Computed values

| Compound | Symmetry | Method | Remark | Result |
|---|---|---|---|---|
| monoclinic scandium titanium nitride ScTiN2 | C2/m | r2SCAN | - | crystal density 4.86 g/cm3; energy above the convex hull of competing phases 14 meV/atom; cohesive energy of the solid 6.62 eV atom⁻¹; Fermi-level density of states 0.27 per eV per atom |
| FeB-type PtY | Pnma | r2SCAN | - | crystal density 10.69 g/cm3; energy above the convex hull of competing phases -95 meV/atom; cohesive energy of the solid 6.25 eV atom⁻¹; Fermi-level density of states 0.57 per eV per atom |
| cubic intermetallic Hf2OsZn | Fm-3m | r2SCAN | - | crystal density 14.52 g/cm3; energy above the convex hull of competing phases 73 meV/atom; cohesive energy of the solid 6.02 eV atom⁻¹; Fermi-level density of states 0.38 per eV per atom |
| Ca3Ni2Al9 | Immm | r2SCAN+rVV10 | - | crystal density 3.08 g/cm3; energy above the convex hull of competing phases 115 meV/atom; cohesive energy of the solid 3.93 eV atom⁻¹; Fermi-level density of states 0.38 per eV per atom |
| monoclinic ruthenium germanide Ru3Ge | P21/m | r2SCAN | - | crystal density 11.44 g/cm3; energy above the convex hull of competing phases 52 meV/atom; cohesive energy of the solid 5.78 eV atom⁻¹; Fermi-level density of states 0.52 per eV per atom |
| amorphous La53Te47 oxide | - | r2SCAN+rVV10 | a learned potential made the glass | volumetric mass density 5.80 g/cm3 |
| Sr2Mn2O5 | Pbam | r2SCAN | - | crystal density 5.40 g/cm3; energy above the convex hull of competing phases -24 meV/atom; cohesive energy of the solid 5.33 eV atom⁻¹ |
| cubic ordered PtSe0.75S0.25 | Pm-3m | r2SCAN | - | crystal density 12.41 g/cm3; avg. NN distance rNN 2.599 Å; cell parameter a 5.198 Å; S–neighbour distance averaged over the 6 closest atoms 2.599 Å; Se–neighbour distance averaged over the 6 closest atoms 2.599 Å |